At the r²SCAN level, tetragonal YRh₂Si₂ in I4/mmm shows a highest mode slope of 7.2 cm-1/GPa, a highest mode Gruneisen parameter of 2.66, a least Gruneisen parameter of modes from 50 cm-1 of 1.22 and a bulk modulus of 164 GPa.
When PbTiO3 (tetragonal perovskite, P4mm) is measured, the bulk modulus is 88 GPa (single crystal, Brillouin light scattering). At the r²SCAN level, pre-perovskite PbTiO₃ in I4/m shows a highest mode slope of 4.8 cm-1/GPa, a highest mode Gruneisen parameter of 0.35, a least Gruneisen parameter of modes from 50 cm-1 of -0.16 and a bulk modulus of 61 GPa.
At the r2SCAN+U level, cubic Ni₂TiO₄ in Fd3̄m shows a highest mode slope of 4.3 cm-1/GPa, a highest mode Gruneisen parameter of 1.09, a least Gruneisen parameter of modes from 50 cm-1 of -0.1 and a bulk modulus of 196 GPa.
According to r²SCAN, cubic Er₄Rh₇Sb₆ in Im3̄m has a highest mode slope of 2.9 cm-1/GPa, a highest mode Gruneisen parameter of 1.83, a least Gruneisen parameter of modes from 50 cm-1 of 1.3 and a bulk modulus of 136 GPa.